Computed values

ordered Hf3Te0.75S0.25 (P1) was studied in CHGNet 0.3.0 (machine-learned potential), where its conventional cell volume (16 atoms) equals 342.2 Å³ and its volume per atom equals 21.39 Å³.
barium indium osmium oxide (Ba2InOsO6) (Fm-3m) was studied in r2SCAN, where its conventional cell volume equals 559.2 Å³ and its number of atoms in the cell equals 40.
Zr2TiS6 (P-3m1) was studied in PBE, where its conventional cell volume (9 atoms) equals 167.1 Å³.
indium aluminum antimonide (InAl2Sb3) (P3m1) was studied in LDA, where its conventional cell volume (Z = 1) equals 180.5 Å³.